Computed values

We ran r2SCAN on SrVMnP2 in I-4m2 (remark: doubtful) and found that its volume of the unit cell (Z = 2) is 192.7 Å³.

We ran PBE+D3(BJ) on BiSbTe2 in P3m1 and found that its volume of the conventional unit cell is 388.8 Å³ and its number of formula units Z is 3.

When Sn7Ge3Si2 in P3m1 is calculated with r2SCAN, the unit cell volume (Z = 1) is 352.5 Å³ and the volume per atom is 29.38 Å³.

When TeMoSe6 in P4/mmm is calculated with PET-MAD-S 1.6 (machine-learned potential), the unit-cell volume (Z = 1) is 274.2 Å³ and the volume per atom is 34.27 Å³.

When Rb3TaTe2Po2 in Fmm2 is calculated with r2SCAN, the unit-cell volume (32 atoms) is 1449 Å³ and the volume per atom is 45.28 Å³.

When AlGaSb2 in P-4m2 is calculated with LAK, the cell volume V is 122.8 Å³, the number of formula units Z is 1 and the volume per atom is 30.71 Å³.

We ran PBEsol on CsY2F7 in Cmmm and found that its unit cell volume is 348.9 Å³ and its number of atoms in the cell is 20.

When TiRuNiAl in P4mm is calculated with PBEsol, the cell volume is 52.49 Å³ and the number of atoms in the cell is 4.

When Pb3Se2Te in C2/c is calculated with PBE, the unit cell volume is 764.0 Å³, the number of atoms in the cell is 24 and the volume per atom is 31.83 Å³.

When ordered PbS0.5Se0.5 in P4/mmm is calculated with SevenNet-l3i5 (machine-learned potential), the cell volume V is 114.3 Å³, the number of atoms in the cell is 4 and the volume per atom is 28.57 Å³.

We ran r2SCAN on CsMn3O6 in Cm and found that its conventional cell volume is 310.0 Å³ and its number of atoms in the cell is 20.

When NbVC in P4/nmm is calculated with r2SCAN, the unit cell volume is 73.16 Å³ and the number of atoms in the cell is 6.